Calculated properties

Calculations on FeVO3 (R3c) with PET-OMat-S (machine-learned potential) yield a conventional cell volume (hexagonal axes) of 316.2 Å³ and a number of atoms in the cell of 30.
With r2SCAN meta-GGA, we obtain for AgLi (I41/amd, tetragonal) a unit cell volume of 131.6 Å³ and a number of atoms in the cell of 8.
Calculations on AgTa (P4/nmm, tetragonal) with DFT-LDA yield a cell volume of 67.10 Å³ and a number of formula units Z of 2.
With DFT (PBEsol), we obtain for MoNTi (Imma, orthorhombic) a unit cell volume (Z = 4) of 141.5 Å³.
With HSE06 hybrid DFT, we obtain for Tm2PtN2 (I4/mmm) a cell volume (10 atoms) of 141.9 Å³.
Calculations on CuF4Na (P21/c, monoclinic) with r2SCAN meta-GGA yield a conventional cell volume (12 atoms) of 146.4 Å³.
Calculations on YHfSi (I4/mmm) with r2SCAN meta-GGA yield a volume of the conventional unit cell of 268.6 Å³ and a number of atoms in the cell of 12.
Calculations on NiAs-type SeTi with PET-OMat-S (machine-learned potential) yield a cell volume (4 atoms) of 68.93 Å³.
With DFT (PBE), we obtain for Pb2SeSnTe2 (P-3m1, trigonal) a volume of the unit cell of 196.7 Å³ and a number of formula units Z of 1.
With r²SCAN+D3(BJ), we obtain for Lu2N (R-3m, rhombohedral) a cell volume V (hexagonal axes) of 330.8 Å³ and a number of atoms in the cell of 18.
Calculations on cubic O3PbTi with optB88-vdW yield a conventional cell volume of 63.07 Å³, a number of formula units Z of 1 and a volume per atom of 12.61 Å³.
Calculations on Au2BaInS4 (I222, orthorhombic) with r2SCAN meta-GGA yield a conventional cell volume of 396.9 Å³ and a number of atoms in the cell of 16.
With PET-MAD-S 1.6 (machine-learned potential), we obtain for Al4Pt2RhRu (P4mm, tetragonal) a unit cell volume (8 atoms) of 110.6 Å³.
Calculations on AgAuCl4 (P21/c, monoclinic) with rev-vdW-DF2 yield a conventional cell volume (Z = 2) of 287.8 Å³.
Calculations on B2 AlRu with PET-MAD-S 1.6 (machine-learned potential) yield a unit cell volume of 26.48 Å³ and a number of formula units Z of 1.
With DFT (PBEsol), we obtain for GaN3Sr3 (P63/m, hexagonal) a unit-cell volume (Z = 2) of 262.9 Å³.